Calculated properties

Q: What does r2SCAN meta-GGA give for AgSn(SO4)2 (R-3)?
A: The elastic shear modulus is 19.7 GPa, the E-modulus is 51.7 GPa, the ν is 0.31, the ρ is 4.59 g/cc, the bulk modulus B is 42.3 GPa and the universal elastic anisotropy (AU) is 0.74.